First-principles data

[r2SCAN+U] MnSe₃O₉ in No. 9: unit cell volume (Z = 4) = 820.0 Å³
[r2SCAN+rVV10] C9H10N4S2 in P-1: unit cell volume = 515.5 Å³, number of formula units Z = 2